DFT results

Compound; Space group; Functional; Remark; Result
Ra2Mo3As3; P-6m2; r2SCAN+rVV10; -; net moment per formula unit 0.00 μB
MnPdPt2O6; Cmmm; PBEsol+SOC; not the ground state; magnetic moment per formula unit 4.88 μB
BiTeCl; Pnma; r2SCAN+rVV10; -; total spin moment 0.00 μB/formula unit
NiPd2Co; P-6m2; DFT-r2SCAN; another spin order may be lower; total spin moment 3.47 μB per formula unit
Ce2CN2O2; P-3m1; TASK; other calculations of this phase find no net moment; magnetic moment per formula unit 2.00 μB
NiMn2NbO6; P1; DFT-r2SCAN; other calculations of this phase find no net moment; total spin moment 1.0 μB/formula unit
Tl2HgTe2; I-42d; r2SCAN+rVV10; -; total magnetic moment 0.00 μB/formula unit
AgFe2GaTe4; Fmm2; BEEF-vdW; not the ground state; total spin moment 6.58 μB/formula unit
Li8BaAu; Amm2; r2SCAN+rVV10; -; magnetic moment per formula unit 0.00 μB
Ca4Mg3CoS8; Fmm2; DFT-HSE06; another spin order may be lower; net moment m per formula unit 3.00 Bohr magnetons
Co16MoO6(TeO4)(TeO6)3(TeO3)3; P1; r2SCAN+U+rVV10; -; net moment m per formula unit 12.00 Bohr magnetons
CrMoSi3C5; R3m; HSE12s; another spin order may be lower; magnetic moment per formula unit 2.09 μB
Mg2Pd6Pt; P42/mnm; DFT-r2SCAN; -; total magnetic moment 0.51 μB per formula unit
Li2MgSiS4; Pnma; DFT-r2SCAN; -; total spin moment 0.00 μB/formula unit
Rh7Ni2; P-31m; r2SCAN+rVV10; other calculations of this phase find no net moment; net moment m per formula unit 4.16 Bohr magnetons
MnCoAsF; Pmm2; r2SCAN+rVV10; the magnetic order is undecided; total spin moment 0.4 μB per formula unit
MnZn2CoSe4; P-42m; SCAN; another spin order may be lower; total spin moment per formula unit 8.0 μB
YMn2Si3; Cmcm; DFT-r2SCAN; -; total spin moment 0.00 μB/formula unit
K2NpF6; Immm; r2SCAN+U; -; net magnetisation 3.00 μB per formula unit
HSi2O3Cl; R3m; optB86b-vdW; -; total spin moment 0.00 μB per formula unit
Sc2CI2; R-3m; r2SCAN+rVV10; -; net moment 0.00 μB/formula unit
RbKFe4O8; R3; DFT-r2SCAN; -; net magnetisation 2.00 μB per formula unit
Mg2Co3O5; Imm2; TPSS; "doubtful; another spin order may be lower"; magnetic moment 3.02 μB/formula unit
Sc3CoPt2; P4/mmm; DFT-r2SCAN; another spin order may be lower; magnetic moment 0.84 μB/formula unit
KLi2BN2; I4/mmm; DFT-HSE06; -; magnetic moment 0.00 μB per formula unit
In2B; P21/m; DFT-r2SCAN; -; magnetic moment per formula unit 0.00 μB
Ti2Ge; P63/mmc; r2SCAN+rVV10; -; magnetic moment 0.00 μB/formula unit
CoP2O7; P21; r2SCAN+U; -; total spin moment 0.00 μB/formula unit
cubic perovskite SrFeO3; Pm-3m; r2SCAN+rVV10; -; total magnetic moment 3.93 μB/formula unit
Sr2AlSbO6; I4/mmm; DFT-r2SCAN; -; net moment per formula unit 0.00 μB
Na3VSe4; I-43m; DFT-r2SCAN; -; net moment m per formula unit 0.00 Bohr magnetons
B33 ZrNi; Cmcm; DFT-r2SCAN; -; total spin moment 0.00 μB/formula unit